crystal	space group	case	method	remark	result	expt.
half-Heusler TiCoAs	F-43m	(111) surface, ending in Ti over Co, from the bulk band edges	HSE06	-	E_vac − E_VBM 4.5 eV	-
MoMnFeAl	P4mm	+3.6% biaxial strain in the (100) plane, other dimensions held	HSE06	-	lowest zone-center optical phonon frequency (negative if imaginary) 155.8 1/cm	-
BaInCl3	P21/m	-	r2SCAN+rVV10 shifted to the HSE06 gap	-	refractive index in the long-wavelength limit 1.91; electronic dielectric constant 3.64; refractive index at 589 nm 1.97; birefringence in the long-wavelength limit 0.030; birefringence at a wavelength of 589 nm 0.034; V-number 20	-
ScZrAuZn	Pmm2	-	r2SCAN	-	unsigned on-site spin magnetic moment (Zr, w/ SOC) 0.44 μ_B	-
PbSbO2At	Cmcm	-	r2SCAN	-	principal EFG component V_zz at the Pb site -2.66 ×10²¹ V/m²; asymmetry parameter η of the Pb EFG tensor 0.95; principal EFG component V_zz at the Sb site -25.0 ×10²¹ V/m²; asymmetry parameter η of the Sb EFG tensor 0.24; Sb NQCC (absolute value) 328 MHz; maximum antimony nuclear quadrupole resonance (NQR) frequency 97.3 MHz	-
C15 ZrFe2	-	-	r2SCAN	-	pressure coefficient of the highest-frequency mode 4.8 cm-1/GPa; Grueneisen coefficient of the highest-lying vibrational mode 1.95; smallest Gruneisen parameter of phonon modes at 50 cm-1 and above 0.69; incompressibility 134 GPa	bulk modulus = 148.2 GPa (C15, 0.9% porosity, ultrasonic velocities)
Ag6Zn4Al	Cmcm	-	r2SCAN	-	L* value 91; CIELAB a* (+ red, − green) 1; b* coordinate in CIELAB colour space 5; CIELAB chroma C* 5	-
VNiAs	Pnma	-	r2SCAN	-	Bader partial charge averaged over V sites 1.10 e; Bader partial charge averaged over Ni sites -0.16 e; Bader partial charge averaged over As sites -0.95 e	-
TiFeNiGa	F-43m	-	r2SCAN	-	magnetization M 0.0 Bohr magnetons per atom	-
Mg2ZrRh3	P-3m1	-	r2SCAN	-	atomic volume 16 Å^3/atom	-
Hf2Mo3Ge4	P21/c	(100) surface, 12.8 Å film	vdW-DF2	-	work function 4.7 eV	-
Y2SeS	R3m	-	MACE-MPA-0 (machine-learned potential)	without LO-TO splitting	highest phonon wavenumber at q = 0 (without LO–TO splitting) 275 1/cm	-
Ca(O2)Br	C2/m	-	r2SCAN	-	ΔE_f -1.6 eV/atom	-
Cd5Zn2Se7	R3m	+1.5% biaxial (0001) strain at constant perpendicular cell length	PBEsol	-	electron effective mass m* 0.05 m0	-
Ce4YN5	I4/mmm	-	r2SCAN	-	magnetization M 0.0 Bohr magnetons per atom	-
P2-sodium cobalt oxide	P63/mmc	-	r2SCAN+U	-	formation energy relative to the convex hull 13 meV per atom; mass density 5.06 g cm⁻³	-
bilayer Co(OH)2	-	-	r2SCAN+rVV10	-	separation work 0.626 J m-2; interlayer shear force constant per unit area 76.7 GPa/nm; vertical separation Δz from the lower layer's top atom to the upper layer's bottom atom 0.523 Å	-
CrCdO6I	P312	-	HSE06	not the ground state	calculated largest spacing between adjacent energy levels near the Fermi level 2.467 eV; calculated energy separation between the highest filled and lowest empty states 2.467 eV; highest spin magnetic moment among all atomic sites 2.574 μ_B	-
PuBr3-type neodymium(III) bromide	-	calculated at 300 K	r2SCAN+rVV10	-	median heat-carrier speed in the least thermally conductive direction 1.1 km s⁻¹; median relaxation time of heat-carrying phonons along the lowest-κ direction 27 ps	-
KPbBr3 (potassium lead tribromide)	Cmcm	-	r2SCAN+rVV10	-	formation energy relative to the convex hull 10 meV per atom; cohesive energy 3.13 eV/atom; mass density 4.76 g cm⁻³; formation energy per atom including spin-orbit coupling -1.375 eV/atom	-
Am4OBr6	P63mc	calculated at 300 K	r2SCAN+rVV10	-	median MFP of heat-carrying phonons 24 nm; median heat-carrier speed 1.2 km s⁻¹; median lifetime of heat-carrying phonons 15 ps	-
In0.625Ga0.375As/In0.5625Al0.375Ga0.0625As0.3125P0.6875 grown on InP(001)	-	-	HSE06 + spin-orbit coupling	-	ΔE_c (second layer relative to the first layer) 0.719 eV; ΔE_v (first layer relative to the second layer) 0.418 eV; calculated energy gap of the first layer 0.536 eV; calculated energy gap of the second layer 1.67 eV	-
Zr3PtC	Cmcm	-	r2SCAN	-	free-carrier plasma energy without interband screening 2.97 eV; lowest of the three principal unscreened plasma energies 2.18 eV; lowest plasmon energy ħω_pl 15.42 eV; localized surface plasmon resonance quality factor −ε_1/ε_2 at 633 nm 0.10; solar absorptance of an opaque sample 44 %; luminous transmittance T_lum for a 10 nm thin film 28 %	-
cubic HfMo2(100)/tetragonal CaGeN2(001) contact	-	-	r2SCAN+rVV10 with HSE06 band edges	this method failed a lab check: a barrier's change between two metals on one substrate	Φ_Bn 1.63 eV; Φ_Bp 2.37 eV	-